r²SCAN with HSE06 band edges predicts that Hᵢ in CuAl₃As₂Se₂ (P4̄m2) has a (-/+) defect level above the top of the valence band of 0.87 eV and a (-/+) defect level below the bottom of the conduction band of 1.16 eV.

r2SCAN gives Lu₂MnMo₂O₁₂ (Pbcn) a calculated bandgap energy of 0.17 eV.

strained cells' stresses (r²SCAN) predicts that In₂SbP (I4̄2d) has a longitudinal modulus C_L as entered in AMSET of 92 GPa.

r²SCAN+rVV10 predicts that Mg₃GeTe (R3m) has a formation energy per atom of -0.55 eV per atom.

r2SCAN gives a ScSi contact to Si(001) a γ_int of 1.07 J/m^2.

r²SCAN+rVV10 gives tungsten telluride (R3m) a V_zz at the W nucleus of -19.8 ×10²¹ V/m² and an electric field gradient asymmetry η at the tungsten nucleus of 0.00.

r2SCAN gives MoTc₄BeSi₂(112) surface (I4/mcm) an E_surf of 2.54 J/m^2.

r2SCAN gives a self-trapped hole in Y(SeO3)F (P21/m) a stabilisation energy of the self-trapped state of 0.65 eV, a level position above the VBM of 1.78 eV, a lattice distortion energy of 1.13 eV and a hopping barrier of 0.12 eV.

r²SCAN+rVV10 with HSE06 band edges predicts that Fm-3m MgS(100) on I-42d MgSiAs2(001) has a valence band offset of MgS with respect to MgSiAs₂ of -1.61 eV and a conduction band offset of MgS with respect to MgSiAs₂ of 0.472 eV.

PBEsol gives CrAsSiO (Pmmn) (parallel spin configuration) a net magnetic moment μ of 0.94 Bohr magnetons per atom.

LDA gives ZrTaSnS6 (Cm) (+1% biaxial strain in the (001) plane) an electronic DOS in a window of about ±0.2 eV centered on the Fermi energy of 0.284 states/eV per atom.

r2SCAN predicts that MgSnSiO₅ (C2/c) has a number of 5s electrons per tin atom in filled states of 0.6, a barycentre of the filled part of the Sn 5s band referenced to the valence band edge E_v of -6.94 eV, a number of 5p electrons per tin atom in filled states of 0.9, a barycentre of the filled part of the Sn 5p band referenced to the valence band edge E_v of -4.35 eV, a number of 3p electrons per silicon atom in filled states of 0.9 and a barycentre of the filled part of the Si 3p band referenced to the valence band edge E_v of -4.34 eV.

r²SCAN + spin-orbit coupling predicts that free holes in tungsten(VI) oxide (Pnma) (remark: The undoped crystal's own electrons and holes change the coefficient by 10 μV/K or more up to 10¹⁹ per cm³ at 900 K, and the second set's often at heavier doping and lower temperature too. Those values hang on the gap, and on giving electrons and holes the same relaxation time. r2SCAN usually makes a gap too narrow. HSE06 gives these bands a gap of 1.95 eV) has a Seebeck coefficient S at T = 600 K and doping concentration 1e+18 cm⁻³ of 865 μV K⁻¹, a Seebeck coefficient S at T = 600 K and doping concentration 1e+19 cm⁻³ of 667 μV K⁻¹, a Seebeck coefficient S at T = 600 K and doping concentration 1e+20 cm⁻³ of 469 μV K⁻¹ and a Seebeck coefficient S at T = 600 K and doping concentration 1e+21 cm⁻³ of 273 μV K⁻¹.

r²SCAN with HSE06 band edges gives Vac_Mg in Na₆MgS₄ (P6₃mc) (remark: further charges may be stable) a (0/2+) defect level above the top of the valence band of 0.92 eV, a (0/2+) defect level below the bottom of the conduction band of 2.64 eV, a (2-/0) defect level above the top of the valence band of 1.45 eV and a (2-/0) defect level below the bottom of the conduction band of 2.11 eV.

r²SCAN+U+rVV10 gives Fe₂HBr₆ (P1̄) a calculated E_g (direct) of 1.54 eV.

r²SCAN+U predicts that AgMnV₂O₇ (C2) has an E_above_hull of 10 meV atom⁻¹ and a density ρ of 4.37 g/cm3.

r2SCAN gives AlB2-type zirconium diboride(101̄1) surface an electron work function of 4.09 eV. In experiments on ZrB2 (P6/mmm), the work function is 3.67 eV (extrapolated to 0 K; increases linearly with temperature, thermionic emission).

r2SCAN gives Mg₂TaIr₃ (Cmmm) a V_zz at the Ta nucleus of -0.72 ×10²¹ V/m², a magnitude of C_Q(Ta) of 54.9 MHz and a highest zero-field quadrupole resonance frequency of the Ta nuclei of 11.7 MHz.

r2SCAN predicts that Zr3Cu2AuAl3 (P-62m) has an elastic constant C11 of 224 GPa, an elastic constant C12 of 76.3 GPa, an elastic constant C13 of 102 GPa, an elastic constant C33 of 210 GPa and an elastic constant C44 of 99.4 GPa.

r2SCAN gives Sc₂Zn₂Ga (C2/m) a Sc-3d N(E_F) per eV per Sc atom of 1.37, a Zn-3d N(E_F) per eV per Zn atom of 0.019, a Ga-4s N(E_F) per eV per Ga atom of 0.013 and a Ga-4p N(E_F) per eV per Ga atom of 0.29.

HSE06 gives LaAgPoS (R3̄m) a calculated bandgap energy of 1.91 eV.

r2SCAN gives Mg₂WIr₅B₂ (P4/mbm) a D(E_F) with spin-orbit interaction of 0.18 per eV per atom and an atomization energy per atom with SOC of 5.98 eV per atom.

HSE06 gives orthorhombic antiperovskite Sr₃SiO(001) surface (t_film = 10.6 Å) a surface electron affinity (EA) of 1.53 eV.

SevenNet-l3i5 (machine-learned potential) predicts that CrFe₂Pt (I4̄m2) has a formation energy per atom of -0.03 eV per atom.